Simulation summary

Crystal  Symmetry  System  Theory  Longest distance from Au to its first shell of neighbours [Å]  Strain normal to the (010) plane [%]
CuAuSn$_8$  C222, orthorhombic  +0.8% (010) biaxial strain  r2SCAN meta-GGA  2.900  -1.317